First-principles data

Sc6Ni8Ir8Si7 (Fm-3m) by PET-OMat, by thermodynamic integration => melting temperature Tm calculated with a foundation potential 1076 K, melting enthalpy ΔHm from a foundation-model potential 371 kJ/mol, ΔV/V on melting (uMLIP) 3.7 %
tetragonal Ta-Pd-Ag compound TaPd6Ag (P4/mmm) by PET-MAD, by thermodynamic integration => melting temperature Tm calculated with a foundation potential 1511 K, melting enthalpy ΔHm from a foundation-model potential 184.8 kJ/mol, ΔV/V on melting (uMLIP) 6.4 %